compound & space group & method & remark & result \\
\hline
V$_3$Mn$_2$Co & #123 & GGA-PBEsol & - & unit cell volume 68.89 Å³; number of formula units Z 1 \\
KTaO3 & Pm-3m & PET-OMat-S (machine-learned potential) & - & volume of the conventional unit cell (Z = 1) 65.29 Å³; volume per atom 13.06 Å³ \\
δ-erbium(III) sulfide & #11 & HSE & - & conventional cell volume 692.7 Å³; number of formula units Z 6 \\
Zr$_4$C$_3$P & #221 & r²SCAN & - & unit-cell volume (Z = 1) 116.0 Å³; volume per atom 14.49 Å³ \\
SrSn$_2$F$_6$ & #15 & r²SCAN & - & volume of the conventional unit cell (36 atoms) 612.7 Å³; volume per atom 17.02 Å³ \\
Cr$_2$Be$_3$B & #194 & GGA-PBEsol & - & unit-cell volume 96.12 Å³; number of formula units Z 2 \\
CaBi4O6Br2 & I4/mmm & r2SCAN+D3(BJ) & - & volume of the conventional unit cell 480.3 Å³; number of formula units Z 2; volume per atom 18.47 Å³ \\
SrRu$_2$GeAs & #107 & HSE & - & volume of the conventional unit cell 189.9 Å³; number of formula units Z 2 \\
t-tellurium & - & MACE-MPA-0+D3(BJ) (machine-learned potential) & doubtful: it relaxed to a cell whose proportions differ from the given one's by over 8% & unit cell volume (3 atoms) 92.47 Å³; volume per atom 30.82 Å³ \\
CuAu6In2 & C2/m & GGA-PBEsol & - & volume of the conventional unit cell (Z = 2) 312.4 Å³ \\
Fe3Ni24Si5 & Pm-3m & r²SCAN & - & unit-cell volume 338.6 Å³; number of atoms in the cell 32 \\
CoNi$_2$Rh & #119 & r²SCAN & - & cell volume 93.12 Å³; number of formula units Z 2 \\
Sc$_3$Al$_2$N$_5$ & #12 & GGA-PBEsol & - & unit cell volume (20 atoms) 202.4 Å³ \\
Ru$_2$GeSb & #26 & GGA-PBEsol & - & cell volume V 130.3 Å³; number of atoms in the cell 8 \\
lead scandium antimonate (Pb$_2$ScSbO$_6$) & #44 & HSE & - & unit cell volume 270.2 Å³; number of formula units Z 2; volume per atom 13.51 Å³ \\
antifluorite potassium sulfide & - & r²SCAN & - & cell volume V (Z = 4) 406.7 Å³ \\
Ba$_3$FeTe$_5$ & #189 & r2SCAN+rVV10 & - & unit cell volume 595.6 Å³; number of atoms in the cell 18 \\
CoMnSe3 & Cc & r²SCAN & - & unit-cell volume (20 atoms) 483.4 Å³ \\
Y$_5$AgIn$_4$ & #123 & r2SCAN+SOC & - & cell volume 259.3 Å³; number of atoms in the cell 10 \\
Sr$_2$Cr$_3$As$_2$O$_2$ & #139 & r²SCAN & - & unit cell volume 306.2 Å³; number of atoms in the cell 18 \\
zinc blende boron phosphide & - & DFT-LDA & - & conventional cell volume (Z = 4) 90.22 Å³ \\
V$_2$CoSi & #40 & r²SCAN & - & unit cell volume 190.9 Å³; number of formula units Z 4 \\
YCdIn$_2$ & #12 & r2SCAN+D3(BJ)-ATM & - & unit-cell volume 188.7 Å³; number of atoms in the cell 8 \\
delafossite ScAgO2 & R-3m & MACE-MPA-0 (machine-learned potential) & - & unit-cell volume (hexagonal axes, 12 atoms) 171.8 Å³ \\
CsNa$_2$BiBr$_6$ & #146 & PET-OMat-S (machine-learned potential) & - & volume of the conventional unit cell (hexagonal axes, 30 atoms) 1123 Å³ \\
HgMg$_2$SeTe$_2$ & #156 & PET-OMAD-S+D3(BJ) (machine-learned potential) & - & cell volume (Z = 1) 180.7 Å³ \\
ZrAuCd$_2$ & #123 & PET-OMat-S (machine-learned potential) & - & unit-cell volume 82.72 Å³; number of atoms in the cell 4; volume per atom 20.68 Å³ \\
Ba$_2$SeTe & #123 & r²SCAN & - & cell volume V 162.2 Å³; number of formula units Z 1 \\
PrFe$_4$As$_{12}$ & #204 & GGA-PBE & - & conventional cell volume (34 atoms) 584.1 Å³ \\
AuAg$_8$ & #139 & PET-MAD-S 1.6 (machine-learned potential) & - & volume of the conventional unit cell 314.8 Å³; number of atoms in the cell 18; volume per atom 17.49 Å³ \\
Ca2NiCu3Ga4 & P-4m2 & r²SCAN & - & conventional cell volume 171.0 Å³; number of formula units Z 1 \\
MgSn3O7 & P-1 & HSE & - & volume of the conventional unit cell (22 atoms) 259.8 Å³ \\